DFT results

Formula & Space group & System & Functional & Remark & Result & lab value \\
\hline
chalcopyrite MgSnAs$_{2}$ & - & - & r2SCAN+rVV10 & - & band centre from the valence band top (filled shells, As 4p) -2.08 eV & - \\
strontium silver osmium oxide Sr$_{2}$AgOsO$_{6}$ & P$\bar{1}$ & - & r2SCAN meta-GGA & - & computed whole band gap of the insulating spin 0.64 eV & - \\
Ta-Ni-Sn compound Ta$_{2}$Ni$_{9}$Sn & P4/mmm & - & r2SCAN meta-GGA & - & shear modulus 86.7 GPa; Young's modulus 229 GPa; Poisson ratio 0.32; density 11.4 g/cm³; hydrostatic bulk modulus 213 GPa; universal anisotropy index 0.37 & - \\
B1 Cr1 Mg1 O4 & Pnma & T/K = 600 & r2SCAN+U & - & median speed (heat carriers along the worst direction) 3.6 km/s; median lifetime (heat carriers along the worst direction) 5.6 ps & - \\
Sc-Mg-Pd compound Sc$_{3}$MgPd$_{2}$ & P4/mmm & - & r2SCAN meta-GGA & - & interband ε2 (3 eV) 5.9; interband ε2 (5 eV) 10 & - \\
PdAuZn5 & P4/mmm & - & r2SCAN meta-GGA & - & interband ε2 (0.5 eV) 87; interband ε2 (0.75 eV) 56; interband ε2 (1 eV) 31; interband ε2 (1.25 eV) 22; interband ε2 (1.5 eV) 13; interband ε2 (2 eV) 11 & - \\
CdAlSbSe & R3m & - & MN15-L & - & mean electron effective mass 0.14 electron masses & - \\
K1 O22 P2 W6 & Pm & - & r2SCAN+U & - & states at the Fermi level 0.044 per eV per atom & - \\
lanthanum palladium gold silicide La$_{2}$PdAu$_{3}$Si$_{4}$ & P$\bar{4}$m2 & - & r2SCAN meta-GGA & - & computed band gap with spin-orbit coupling 0.00 eV & - \\
Cu2 Se1 Te2 Zr1 & C2/m & - & HSE06 hybrid DFT & - & computed least direct gap 0.90 eV; computed band gap with spin-orbit coupling 0.59 eV; computed least direct gap with spin-orbit coupling 0.82 eV & - \\
C$_{16}$H$_{24}$Br$_{2}$O$_{8}$ & P$\bar{1}$ & - & r2SCAN+rVV10 & - & elastic constant (C45) 1.0 GPa; elastic constant (C46) -2.8 GPa; elastic constant (C56) -1.7 GPa & - \\
wurtzite CdSe & - & at the r2SCAN+rVV10 geometry & CAM-B3LYP & - & computed band gap 3.92 eV & band gap = 1.74 eV (α, 298 K) \\
Pt-Al-Sn compound Pt$_{5}$AlSn & P4/mmm & Sn$_\text{Pt}^{0}$ (11-fold site), 28 atoms per supercell & WC & - & density of states within about 0.4 eV of the Fermi level 0.268 states/eV per atom & - \\
F2 N1 Na1 O4 S2 & P2$_{1}$/c & - & r2SCAN meta-GGA & - & electrons per atom (filled shells, N 2p) 4.2; band centre from the valence band top (filled shells, N 2p) -2.75 eV; electrons per atom (filled shells, S 3p) 1.4; band centre from the valence band top (filled shells, S 3p) -6.70 eV; electrons per atom (filled shells, O 2p) 4.8; band centre from the valence band top (filled shells, O 2p) -2.67 eV & - \\
amorphous B42N36Si22 at 2.821 g/cm³ & - & - & r2SCAN+rVV10 & a learned potential made the glass & harmonic heat capacity (100 K) 0.181 J/(g K); harmonic heat capacity (150 K) 0.356 J/(g K); harmonic heat capacity (200 K) 0.527 J/(g K); harmonic heat capacity (250 K) 0.681 J/(g K); harmonic heat capacity (300 K) 0.814 J/(g K); harmonic heat capacity (400 K) 1.02 J/(g K) & - \\
potassium lithium protactinium sulfide KLiPaS$_{3}$ & Cmcm & - & r2SCAN meta-GGA & - & quadrupole coupling size (Li) 0.047 MHz; highest NQR line (Li) 0.026 MHz & - \\